First-principles data

Calculations on CaCu4In [F-43m] with DFT-r2SCAN yield a DOS within ~0.4 eV of EF of 0.414 states/eV per atom.
With r2SCAN and r2SCAN+rVV10, we obtain for Cs3SbS4 [Pnma] a highest infrared-active longitudinal optical mode frequency of 400 cm^-1.
Calculations on the (100) facet of Hf3ZnGa3 [C2/m] (9.5 Å film) with DFT-r2SCAN yield an average nearest-neighbor distance of 2.639 Å, a geometric slab thickness excluding atomic radii of 9.341 Å and a shortest interatomic distance d_min of 2.419 Å.
With SevenNet-0 (machine-learned potential), we obtain for the (001) facet of TaMoB [Cmcm] (4.7 Å film) a surface formation energy of 3.0 J m-2.